Simulation summary

K2PdO2 (Immm), gap: HSE06, wavelength: 193, period: 100, width: 30, height: 150 by PBEsol with the gap of HSE06, with independent particles -> film refractive index at 193 nm 2.49, 193 nm k value of the film 1.23